formula & symmetry & functional & result \\
\hline
copper indium oxide & No. 99 & DFT (PBEsol) & unit cell volume 48.22 Å³; number of formula units Z 1; volume per atom 12.05 Å³ \\
zincblende zinc sulfide & No. 216 & PET-MAD-S 1.6 (machine-learned potential) & unit cell volume (8 atoms) 156.6 Å³; volume per atom 19.58 Å³ \\
AuLa4LiO8 & No. 65 & vdW-DF-cx & unit cell volume 387.9 Å³; number of formula units Z 2 \\
Rh4FeSi2 & No. 166 & TPSS & unit cell volume (hexagonal axes) 286.7 Å³; number of atoms in the cell 21; volume per atom 13.65 Å³ \\
CmO2 & Fm-3m & LDA+U & unit cell volume (12 atoms) 156.0 Å³; volume per atom 13.00 Å³ \\
La2Co2O5 & Pmc21 & r2SCAN meta-GGA & unit cell volume (18 atoms) 245.3 Å³ \\
Be2HgZnS4 & R3m & PET-MAD-S 1.6+D3(BJ) (machine-learned potential) & unit cell volume (hexagonal axes) 432.0 Å³; number of formula units Z 3 \\
2H β-gallium selenide & - & r2SCAN+rVV10 & unit cell volume (8 atoms) 196.6 Å³ \\
HfO2 & Pca21 & r2SCAN meta-GGA & unit cell volume 133.5 Å³; number of formula units Z 4 \\
PtRhV2 & No. 123 & r2SCAN meta-GGA & unit cell volume (4 atoms) 55.28 Å³ \\
In2Sc2YN5 & No. 44 & DFT (PBE) & unit cell volume 255.8 Å³; number of atoms in the cell 20 \\
Ni3CoScAs4 & No. 6 & r2SCAN+rVV10 & unit cell volume 787.9 Å³; number of formula units Z 6 \\
Au8Ni & No. 139 & revTPSS & unit cell volume (Z = 2) 293.0 Å³; volume per atom 16.28 Å³ \\
Bi3SnIn2Au4Sb2 & No. 121 & r2SCAN meta-GGA & unit cell volume 639.2 Å³; number of atoms in the cell 24 \\
InAc & No. 221 & r2SCAN meta-GGA & unit cell volume (2 atoms) 69.42 Å³ \\
gallium(II) sulfide & No. 225 & DFT-LDA & unit cell volume 135.6 Å³; number of formula units Z 4 \\
zinc-blende InP & F-43m & AM05 & unit cell volume 206.5 Å³; number of atoms in the cell 8 \\
TaLiRb2Se4 & No. 70 & r2SCAN+rVV10 & unit cell volume 2023 Å³; number of formula units Z 8 \\
Ti4CN3 & No. 221 & DFT (PBE) & unit cell volume (Z = 1) 77.74 Å³; volume per atom 9.717 Å³ \\
ZnPd2NiSc4 & No. 166 & r2SCAN meta-GGA & unit cell volume (hexagonal axes) 419.7 Å³; number of formula units Z 3 \\
Ti4Ta2C3 & No. 156 & r2SCAN meta-GGA & unit cell volume (9 atoms) 120.2 Å³; volume per atom 13.36 Å³ \\
cubic NaCs2SbCl6 & - & r2SCAN+rVV10 & unit cell volume 1217 Å³; number of atoms in the cell 40; volume per atom 30.42 Å³ \\
Nb2ScN2 & No. 166 & r2SCAN+D4 & unit cell volume (hexagonal axes) 187.9 Å³; number of formula units Z 3; volume per atom 12.53 Å³ \\
SnAg2BaSe4 & No. 23 & DFT (PBEsol) & unit cell volume (16 atoms) 434.5 Å³ \\
Al6In2As7Sb & No. 156 & PET-OMat-S (machine-learned potential) & unit cell volume 410.2 Å³; number of formula units Z 1 \\
BeZn4S4Te & R3m & PET-OMAD-S (machine-learned potential) & unit cell volume (hexagonal axes, Z = 3) 594.2 Å³; volume per atom 19.81 Å³ \\
Ti2NbNi & P4/mmm & mBEEF & unit cell volume 60.41 Å³; number of atoms in the cell 4 \\
YAl3N4 & Cmmm & PW91 & unit cell volume 163.9 Å³; number of formula units Z 2; volume per atom 10.24 Å³ \\
HgCdBeSe3 & No. 156 & HSE06 hybrid DFT & unit cell volume (Z = 1) 150.2 Å³ \\
HgPb4S3Se2 & No. 107 & rev-vdW-DF2 & unit cell volume (20 atoms) 531.4 Å³ \\
GaCaGeH & No. 156 & PBE+D3 & unit cell volume (4 atoms) 70.18 Å³; volume per atom 17.55 Å³ \\
Zr3Pd2CuGa3 & P-62m & r2SCAN meta-GGA & unit cell volume 153.6 Å³; number of formula units Z 1 \\